DFT results

Compound & Symmetry & Functional & Result \\
\hline
AgNbBr6 & R-3 & r2SCAN+rVV10 & Br-site V$_{zz}$ 20.0 ×10²¹ V/m²; EFG asymmetry parameter η at the Br site 0.33; unsigned quadrupole coupling constant (QCC) of Br 149 MHz; highest Br NQR frequency 75.9 MHz \\
LaPd$_2$Ga$_5$ & No. 71 & r²SCAN & La-site V$_{zz}$ 9.21 ×10²¹ V/m²; EFG asymmetry parameter η at the La site 0.36; unsigned quadrupole coupling constant (QCC) of La 45.9 MHz; highest La NQR frequency 9.70 MHz; Pd-site V$_{zz}$ -1.33 ×10²¹ V/m²; EFG asymmetry parameter η at the Pd site 0.30 \\
Zr$_3$Ge & No. 86 & r²SCAN & Ge-site V$_{zz}$ 2.27 ×10²¹ V/m²; EFG asymmetry parameter η at the Ge site 0.75; unsigned quadrupole coupling constant (QCC) of Ge 10.8 MHz; highest Ge NQR frequency 1.71 MHz \\
PaSc$_2$Fe$_2$ & No. 71 & r²SCAN & Sc-site V$_{zz}$ 1.99 ×10²¹ V/m²; EFG asymmetry parameter η at the Sc site 0.64; unsigned quadrupole coupling constant (QCC) of Sc 10.6 MHz; highest Sc NQR frequency 2.17 MHz; Fe-site V$_{zz}$ 3.17 ×10²¹ V/m²; EFG asymmetry parameter η at the Fe site 0.49 \\
K₃La₂PrS₆ & C2/m, monoclinic & r2SCAN+rVV10 & La-site V$_{zz}$ 5.46 ×10²¹ V/m²; EFG asymmetry parameter η at the La site 0.00; unsigned quadrupole coupling constant (QCC) of La 27.2 MHz; highest La NQR frequency 5.83 MHz \\
RhCu3 & Pm-3m & r²SCAN & Rh-site V$_{zz}$ 0.00 ×10²¹ V/m²; Cu-site V$_{zz}$ 1.38 ×10²¹ V/m²; EFG asymmetry parameter η at the Cu site 0.00; unsigned quadrupole coupling constant (QCC) of Cu 7.36 MHz; highest Cu NQR frequency 3.68 MHz \\
Sc$_2$CoNi & No. 123 & r²SCAN & Sc-site V$_{zz}$ 0.50 ×10²¹ V/m²; EFG asymmetry parameter η at the Sc site 0.32; unsigned quadrupole coupling constant (QCC) of Sc 2.65 MHz; highest Sc NQR frequency 0.561 MHz; Co-site V$_{zz}$ -1.60 ×10²¹ V/m²; EFG asymmetry parameter η at the Co site 0.00 \\
CaCo2O4 & Pnma & r2SCAN+U & Ca-site V$_{zz}$ 2.42 ×10²¹ V/m²; EFG asymmetry parameter η at the Ca site 0.85; unsigned quadrupole coupling constant (QCC) of Ca 2.39 MHz; highest Ca NQR frequency 0.472 MHz \\
BaAu$_2$In$_2$ & No. 62 & r²SCAN & Ba-site V$_{zz}$ 3.36 ×10²¹ V/m²; EFG asymmetry parameter η at the Ba site 0.61; unsigned quadrupole coupling constant (QCC) of Ba 19.2 MHz; highest Ba NQR frequency 10.2 MHz \\